[DFT-r2SCAN] Mg9ZnGa2 (P4/mmm): bulk modulus = 47 GPa
[DFT-r2SCAN] Pt3NiLa2Si4 (P-4m2, tetragonal): plasma energy = 4.3 eV, root mean square Fermi speed = 0.46 ×10⁶ m/s, coupling weighted logarithmic mean phonon energy = 10 meV, coupling weighted root mean square phonon energy = 17 meV, lambda times mean square phonon energy = 260 meV², phonon energy below which half of lambda lies = 9.3 meV
[DFT-r2SCAN] IrScSi3 (I4mm, tetragonal): electrons per atom (filled shells, Sc 3d) = 1.9, band centre from the Fermi level (filled shells, Sc 3d) = -2.65 eV, electrons per atom (filled shells, Ir 5d) = 8.2, band centre from the Fermi level (filled shells, Ir 5d) = -4.32 eV, electrons per atom (filled shells, Si 3p) = 2.8, band centre from the Fermi level (filled shells, Si 3p) = -4.84 eV
[HSE06 + spin-orbit coupling] BeZnSe2 (Pna2_1, orthorhombic), electrons as charge carriers: Seebeck coefficient at 300 K (doping 1e+18 per cm³) = -293 μV/K, Seebeck coefficient at 300 K (doping 1e+19 per cm³) = -129 μV/K, Seebeck coefficient at 300 K (doping 1e+20 per cm³) = -114 μV/K, Seebeck coefficient at 300 K (doping 1e+21 per cm³) = -51 μV/K